Computed values

Crystal  Space group  Theory  Result
Mg₄STe₃  Cm  PBEsol  direction-averaged hole mass m_h (harmonic mean) 0.452 mₑ; Voigt–Reuss–Hill shear modulus 12.87 GPa; Young's modulus E in the Hill approximation 34.86 GPa; Poisson's ratio (Voigt–Reuss–Hill average) 0.355; polycrystalline P-wave velocity 4.034 km/s
Al₃InS₂Se₄  P1  PBEsol  direction-averaged hole mass m_h (harmonic mean) 0.616 mₑ; Voigt–Reuss–Hill shear modulus 19.14 GPa; Young's modulus E in the Hill approximation 47.39 GPa; highest Γ-point phonon frequency of the simulation cell 483.7 cm-1; formation energy referenced to the Cc phases of Al₂SSe₂ and In₂SSe₂ 0.655 meV atom⁻¹; Poisson's ratio (Voigt–Reuss–Hill average) 0.238